Calculated properties

Calculations on Ti₃Rh₅/AlGaN₂(0001̄) with r2SCAN with HSE06 band edges (remark: this method failed its lab check) yield an electron barrier height of 1.57 eV and a hole barrier height of 2.61 eV.

Calculations on NiSi₂(110) [Fm3̄m] on MgO(100) [Fm3̄m] with r2SCAN+rVV10 with HSE06 band edges (remark: this method failed a lab check: a barrier's change between two metals on one substrate) yield an electron barrier height of 4.63 eV and a hole barrier height of 2.06 eV.

With r2SCAN+rVV10 with HSE06 band edges, we obtain for HfN(100) [Fm3̄m] on SrAs(101̄0) [P6̄2m] (remark: this method failed a lab check: a barrier's change between two metals on one substrate) an electron barrier height of -0.12 eV and a hole barrier height of 0.70 eV.

With r2SCAN+rVV10 with HSE06 band edges, we obtain for Nb₃Pt(110) [Pm3̄n] on LiTa₃O₈(110) [C2/c] (remark: this method failed a lab check: a barrier's change between two metals on one substrate) an electron barrier height of 0.236 eV and a hole barrier height of 4.67 eV.